{"compound": "Ca4OCl6", "space_group": "P63mc", "system": "hole carriers", "method": "r²SCAN + spin-orbit coupling", "remark": "The holes are so heavy that they may hop rather than move in bands, which the calculation assumes", "maximum power factor divided by relaxation time at room temperature [×10¹⁰ W/(m K² s)]": 5.4, "maximum power factor divided by relaxation time at 600 K [×10¹⁰ W/(m K² s)]": 6.8, "maximum power factor divided by relaxation time at 900 K [×10¹⁰ W/(m K² s)]": 6.5}
{"compound": "InAlIrO6 (indium aluminum iridium oxide)", "space_group": "P-31c", "method": "r²SCAN", "θCW [K]": -469}
{"compound": "ordered Cs0.625Rb0.375Cl", "space_group": "R-3m", "method": "r²SCAN+rVV10", "E_hull [meV/atom]": 31, "cohesive energy [eV per atom]": 3.34, "ρ [g/cm³]": 3.20}
{"compound": "Cs3Tl3CdCl8 (cesium thallium cadmium chloride)", "space_group": "R-3m", "method": "r²SCAN+rVV10", "electron effective mass m* [m0]": 0.75}
{"compound": "wurtzite Ge0.5Si0.5", "system": "negative charge carriers (e⁻)", "method": "HSE06 + spin-orbit coupling", "maximum power factor divided by relaxation time at room temperature [×10¹⁰ W/(m K² s)]": 56, "maximum power factor divided by relaxation time at 600 K [×10¹⁰ W/(m K² s)]": 130, "maximum power factor divided by relaxation time at 900 K [×10¹⁰ W/(m K² s)]": 200}
{"compound": "Au4HgP10 (gold mercury phosphide)", "space_group": "R3m", "method": "r²SCAN", "bulk resistivity times mean free path along the axis where the product is largest [×10⁻¹⁶ Ω m²]": 26.2}
{"compound": "Sr2AmRuO6", "space_group": "P21/c", "method": "r²SCAN", "N(EF) including spin-orbit coupling [per eV per atom]": 0.13}
{"compound": "Mo3Ir", "space_group": "Pm-3n", "method": "SCAN+rVV10", "DOS near EF (about ±0.2 eV) [states/eV per atom]": 1.079}